First-principles data

[r2SCAN] Ti5NbC3 (space group #12): cell volume = 969.1 Å³, number of formula units Z = 8
[r2SCAN] Rb2ZnSi2O6 (space group #20): cell volume = 664.4 Å³, number of formula units Z = 4
[r²SCAN0] LuYCl6 (space group #5): cell volume = 500.3 Å³, number of formula units Z = 2
[MACE-MPA-0 (machine-learned potential)] Ba4SbO6 (space group #167): cell volume (hexagonal axes) = 1275 Å³, number of atoms in the cell = 66, volume per atom = 19.32 Å³
[PET-OMat-S (machine-learned potential)] MnFe3 (space group #139): cell volume (8 atoms) = 89.90 Å³
[PBEsol0] SrCaAu2As2 (space group #44): cell volume = 548.4 Å³, number of formula units Z = 4
[PBEsol] YCuO3 (space group #167): cell volume (hexagonal axes) = 314.7 Å³, number of atoms in the cell = 30
[r2SCAN] HfZnP2 (space group #156): cell volume = 77.76 Å³, number of atoms in the cell = 4
[r²SCAN+rVV10] FrLiPbS2 (space group #12): cell volume (20 atoms) = 623.4 Å³
[PBE] NiCuAl4 (space group #123): cell volume = 94.75 Å³, number of formula units Z = 1
[r2SCAN] ZnSe (zinc selenide) (space group #194): cell volume (Z = 2) = 75.69 Å³, volume per atom = 18.92 Å³
[PBEsol] K2Pd3Te4 (space group #69): cell volume (Z = 4) = 1040 Å³
[EAM (force field)] W6Mo (space group #139): cell volume = 222.1 Å³, number of formula units Z = 2
[r2SCAN] Au2PdSn (space group #119): cell volume = 142.7 Å³, number of formula units Z = 2
[r²SCAN+rVV10] Sc3RuBr4 (space group #88): cell volume (128 atoms) = 3110 Å³
[r2SCAN] Fe7Ti5O18 (space group P1): cell volume (Z = 1) = 308.7 Å³
[r2SCAN] NaAl2Ge (space group #63): cell volume (16 atoms) = 315.5 Å³
[SCAN+rVV10] Sr2AlNbO6 (strontium aluminum niobate) (space group #123): cell volume = 119.3 Å³, number of formula units Z = 1
[HSEsol+SOC] Mg3HgS2Se2 (space group #25): cell volume = 196.6 Å³, number of formula units Z = 1
[LDA] L10 NiCu (space group #123): cell volume = 20.88 Å³, number of formula units Z = 1
[r2SCAN] YNiIr (space group Imma): cell volume (12 atoms) = 196.9 Å³, volume per atom = 16.41 Å³
[r2SCAN] Mn3Si2Te6 (manganese silicon telluride) (space group #163): cell volume = 617.3 Å³, number of formula units Z = 2
[r2SCAN] LuCuZnAs2 (space group #156): cell volume (5 atoms) = 94.40 Å³
[SOGGA11] Cu2In5GaP4S4 (space group #121): cell volume = 738.2 Å³, number of formula units Z = 2